DFT results

AgAsSb2Si2 [Cc, no. 9]; PET-OMat-S (machine-learned potential); volume of the unit cell (Z = 4): 646.6 Å³
Sc2In [P63/mmc]; PET-OMAD-S (machine-learned potential); volume of the unit cell: 133.6 Å³; number of atoms in the cell: 6; volume per atom: 22.27 Å³
Cd31CmAsTe23S8 [Cm, no. 8]; r2SCAN+rVV10; volume of the unit cell: 4086 Å³; number of atoms in the cell: 128; volume per atom: 31.92 Å³
C2MgSi2 [R-3m, no. 166]; r2SCAN; volume of the unit cell (hexagonal axes): 168.5 Å³; number of formula units Z: 3
Ac2MnNiO6 [R-3, no. 148]; B3LYP; volume of the unit cell (hexagonal axes): 374.1 Å³; number of formula units Z: 3; volume per atom: 12.47 Å³
BiNbNiO5 [P-1, no. 2]; r2SCAN+U; volume of the unit cell: 230.1 Å³; number of formula units Z: 2
AgAsSr [P63/mmc, no. 194]; r2SCAN; volume of the unit cell: 149.7 Å³; number of atoms in the cell: 6
CuNb2S6 [P-1, no. 2]; r2SCAN; volume of the unit cell (Z = 1): 196.8 Å³; volume per atom: 21.86 Å³